praseodymium dihydride [Fm-3m]; revPBE+D3; unit cell volume: 165.7 Å³; number of atoms in the cell: 12